compound  symmetry  theory  result
trigonal Cs₂Pd₄In₃  P-3m1  LDA  volume of the unit cell (Z = 1) 252.4 Å³
orthorhombic Y₂Sc  Cmcm  SG4  volume of the unit cell (12 atoms) 347.5 Å³; volume per atom 28.96 Å³
cubic TaMnCoAl  F-43m  LDA  volume of the unit cell 198.1 Å³; number of atoms in the cell 16
orthorhombic Ge₂N₂O  Cmc2₁  PBEsol  volume of the unit cell (Z = 4) 277.3 Å³
scheelite-type barium molybdate  I4₁/a  PET-MAD (a learned potential that was trained on r²SCAN), at its own relaxed structure and not DFT's  volume of the unit cell (Z = 4) 402.2 Å³
rhombohedral Pt₄BiSb₃As₄  R3  r2SCAN  volume of the unit cell (hexagonal axes) 747.7 Å³; number of atoms in the cell 36
tetragonal Tl₂AgPSe₄  I-4  r²SCAN+rVV10  volume of the unit cell (Z = 2) 445.3 Å³
trigonal Ga₂AlPSb₂  P3m1  PBEsol  volume of the unit cell (Z = 1) 155.6 Å³; volume per atom 25.93 Å³
Zr2PTe2  P-3m1  r2SCAN  volume of the unit cell (5 atoms) 132.1 Å³
tetragonal Sr₁₅CaSn₁₆O₄₈  I-42m  HSE06  volume of the unit cell 2104 Å³; number of formula units Z 2; volume per atom 13.15 Å³
rhombohedral MgPbPAs  R3m  PET-MAD-S 1.6 (machine-learned potential)  volume of the unit cell (hexagonal axes) 335.3 Å³; number of formula units Z 3
Co4Pd5PtNi2  P1  EAM (force field)  volume of the unit cell 157.1 Å³; number of formula units Z 1; volume per atom 13.09 Å³